Computed values

Ca3 S5 Se1 Zn3 in P3m1, no. 156 | GGA-PBEsol | cell volume (Z = 1) 297.7 Å³
V3Ag in Cmmm | LDA | unit cell volume (8 atoms) 108.0 Å³